{"formula": "Sr3VSi2O8", "sg": "P-3m1", "xc": "r2SCAN+U", "unit cell volume [Å³]": 181.2, "number of atoms in the cell": 14, "volume per atom [Å³]": 12.94}
{"formula": "Be3ZnAt8", "sg": "C2", "xc": "HSE06+D3", "unit cell volume [Å³]": 970.1, "number of atoms in the cell": 24, "volume per atom [Å³]": 40.42}
{"formula": "CsNdSe2", "sg": "R-3m", "xc": "SevenNet-l3i5 (machine-learned potential)", "unit cell volume (hexagonal axes) [Å³]": 425.3, "number of formula units Z": 3}
{"formula": "VCr3Fe5", "sg": "Imm2", "xc": "DFT (PBEsol)", "unit cell volume (Z = 2) [Å³]": 199.2, "volume per atom [Å³]": 11.07}
{"formula": "In4GaP5", "sg": "I-4", "xc": "hybrid DFT (HSE06)", "unit cell volume [Å³]": 490.7, "number of formula units Z": 2}
{"formula": "Li2Si2O5", "sg": "Ccc2", "xc": "DFT (PBE)", "unit cell volume (Z = 4) [Å³]": 420.1, "volume per atom [Å³]": 11.67}
{"formula": "C13H13BrN2O4", "sg": "P-1", "xc": "r2SCAN+rVV10", "unit cell volume [Å³]": 628.3, "number of formula units Z": 2, "volume per atom [Å³]": 9.520}
{"formula": "Cu5GaO4", "sg": "P-3m1", "xc": "hybrid DFT (HSE06)", "unit cell volume (40 atoms) [Å³]": 504.0, "volume per atom [Å³]": 12.60}
{"formula": "hexagonal Na3Bi", "sg": "P63/mmc", "xc": "PET-OMat-S (machine-learned potential)", "unit cell volume (8 atoms) [Å³]": 255.3}
{"formula": "KLiSiF6", "sg": "F-43m", "xc": "DFT (r2SCAN)", "unit cell volume (Z = 4) [Å³]": 439.2}
{"formula": "YThPd6", "sg": "P4/mmm", "xc": "DFT (r2SCAN)", "unit cell volume [Å³]": 141.8, "number of formula units Z": 1}
{"formula": "WN", "sg": "P63/mmc", "xc": "PET-OMAD-S (machine-learned potential)", "unit cell volume [Å³]": 80.28, "number of formula units Z": 4}
{"formula": "inverse spinel Cd2SnO4", "sg": "Imma", "xc": "DFT (r2SCAN)", "unit cell volume [Å³]": 392.0, "number of formula units Z": 4, "volume per atom [Å³]": 14.00}
{"formula": "Zr2S2TeSe", "sg": "P3m1", "xc": "PBE+D3(BJ)", "remark": "doubtful", "unit cell volume [Å³]": 287.3, "number of formula units Z": 2}
{"formula": "rock salt TbN", "xc": "DFT (PBE)", "unit cell volume [Å³]": 121.0, "number of formula units Z": 4, "volume per atom [Å³]": 15.13}
{"formula": "Ba2Ge", "sg": "Fm-3m", "xc": "DFT (r2SCAN)", "unit cell volume (12 atoms) [Å³]": 515.5}
{"formula": "GaAlP2", "sg": "C2/m", "xc": "DFT (PBEsol)", "unit cell volume [Å³]": 329.0, "number of formula units Z": 4, "volume per atom [Å³]": 20.56}
{"formula": "BiSb", "sg": "P63mc", "xc": "PET-MAD-S 1.6 (machine-learned potential)", "unit cell volume [Å³]": 163.4, "number of formula units Z": 2}
{"formula": "Ti2ZnB2", "sg": "Cmmm", "xc": "DFT (PBEsol)", "unit cell volume [Å³]": 109.2, "number of formula units Z": 2, "volume per atom [Å³]": 10.92}
{"formula": "InAl3Sb2As2", "sg": "Cm", "xc": "MACE-MPA-0 (machine-learned potential)", "unit cell volume [Å³]": 444.5, "number of formula units Z": 2}
{"formula": "Co5SiP2", "sg": "P4/nmm", "xc": "r2SCAN+rVV10", "unit cell volume (Z = 2) [Å³]": 174.1}
{"formula": "AlTaSe4", "sg": "P2/m", "xc": "r2SCAN+D3(BJ)", "unit cell volume (Z = 1) [Å³]": 139.5}
{"formula": "LaYSe2", "sg": "R3m", "xc": "r2SCAN+rVV10", "unit cell volume (hexagonal axes, Z = 3) [Å³]": 313.9}
{"formula": "Ga2SeS", "sg": "P-3m1", "xc": "PBE+D3(BJ)", "unit cell volume [Å³]": 184.2, "number of formula units Z": 2}
{"formula": "TaNb2W2Mo", "sg": "Amm2", "xc": "SevenNet-0 (machine-learned potential)", "unit cell volume (Z = 2) [Å³]": 205.8}
{"formula": "MgLa2FeSe5S", "sg": "P1", "xc": "DFT (PBEsol)", "unit cell volume [Å³]": 221.7, "number of atoms in the cell": 10, "volume per atom [Å³]": 22.17}
{"formula": "P2TaNbO8", "sg": "Pm", "xc": "DFT (PBEsol)", "unit cell volume [Å³]": 156.2, "number of atoms in the cell": 12}
{"formula": "CdZnTe2", "sg": "P-4m2", "xc": "PET-MAD-S 1.6 (machine-learned potential)", "unit cell volume [Å³]": 126.8, "number of formula units Z": 1}
{"formula": "cubic Hf3N4", "sg": "I-43d", "xc": "DFT (r2SCAN)", "unit cell volume [Å³]": 301.8, "number of formula units Z": 4}
{"formula": "ordered InP0.4As0.6", "sg": "C2", "xc": "PET-MAD-S 1.6 (machine-learned potential)", "unit cell volume [Å³]": 546.0, "number of atoms in the cell": 20}
{"formula": "NbVBr2Cl2", "sg": "P2/c", "xc": "r2SCAN+U+rVV10", "unit cell volume (Z = 2) [Å³]": 281.4}
{"formula": "MgZr2Mo", "sg": "P4/mmm", "xc": "r2SCAN+rVV10", "unit cell volume (4 atoms) [Å³]": 81.67}